According to HSE06, tantalum at the tin position (Ta_Sn) in cassiterite (tin dioxide) (remark: further charges may be stable) has a (+1/0) CTL below the CBM of 0.03 eV.
According to HSE06, selenium at the arsenic position (Se_As) in zinc blende gallium arsenide (remark: further charges may be stable) has a (+1/0) CTL below the CBM of 0.00 eV. Experiment gives GaAs (zincblende, F-43m) a defect level below the conduction band of 0.0059 eV (for Se, donor).
At the r2SCAN with HSE06 band edges level, fluorine at the oxygen position (F_O) in anatase titanium dioxide (remark: further charges may be stable) shows a (+1/0) CTL below the CBM of 0.00 eV.
According to r2SCAN with HSE06 band edges, Si on O's site in wurtzite ZnO (P63mc) (remark: further charges may be stable) has a (+1/0) CTL below the CBM of 0.03 eV.
At the DD-RSH-CAM level, a barium-site vacancy (V_Ba) in Ba2(BO3)Br (P-3m1, trigonal) (Wyckoff position 2d (1/3, 2/3, 0.07)) shows a (0/-1) CTL below the CBM of 5.68 eV, a (-1/-2) CTL above the VBM of 2.33 eV and a (-1/-2) CTL below the CBM of 4.54 eV.
At the HSE06 level, a magnesium-site vacancy (V_Mg) in Mg4SnSe6 (Cc, monoclinic) (Wyckoff position 4a (0.15, 0.38, 0.48)) (remark: further charges may be stable) shows a (+2/0) CTL below the CBM of 2.03 eV, a (0/-2) CTL above the VBM of 1.15 eV and a (0/-2) CTL below the CBM of 1.53 eV.
At the r2SCAN with HSE06 band edges level, interstitial fluorine (F_i) in KSc2F7 (Cmmm, orthorhombic) shows a (+1/0) CTL below the CBM of 7.68 eV, a (0/-1) CTL above the VBM of 2.14 eV and a (0/-1) CTL below the CBM of 6.20 eV.
At the HSE06 level, a scandium-site vacancy (V_Sc) in Ba2ScO3F (I4mm, tetragonal) shows a (+3/+1) CTL below the CBM of 4.49 eV, a (+1/-2) CTL above the VBM of 1.40 eV, a (+1/-2) CTL below the CBM of 3.63 eV, a (-2/-3) CTL above the VBM of 1.64 eV and a (-2/-3) CTL below the CBM of 3.40 eV.
At the r2SCAN with HSE06 band edges level, Al on Mg's site in MgZrN2 (R-3m) (remark: further charges may be stable) shows a (+1/0) CTL below the CBM of 0.00 eV.
At the HSE06 level, an oxygen-site vacancy (V_O) in Bi2S6O21 (P-1, triclinic) (2i site at (0.23, 0.7, 0.03)) (remark: further charges may be stable) shows a (+2/0) CTL below the CBM of 4.78 eV, a (0/-1) CTL above the VBM of 4.02 eV, a (0/-1) CTL below the CBM of 1.99 eV, a (-1/-2) CTL above the VBM of 5.04 eV and a (-1/-2) CTL below the CBM of 0.97 eV.
According to HSE06, a potassium interstitial (K_i) in α-gallium nitride has a (+1/0) CTL below the CBM of 0.03 eV.
According to HSE06, a titanium-site vacancy (V_Ti) in calcium titanium silicate (C2/c, monoclinic) has a (+4/+3) CTL below the CBM of 3.68 eV, a (+3/+2) CTL below the CBM of 3.38 eV, a (+2/+1) CTL above the VBM of 1.53 eV and a (+2/+1) CTL below the CBM of 3.15 eV.
According to HSE06, a zinc-site vacancy (V_Zn) in MgZnO2 (P3m1, trigonal) has a (+2/0) CTL below the CBM of 3.13 eV, a (0/-1) CTL above the VBM of 0.96 eV, a (0/-1) CTL below the CBM of 2.57 eV, a (-1/-2) CTL above the VBM of 1.75 eV and a (-1/-2) CTL below the CBM of 1.78 eV.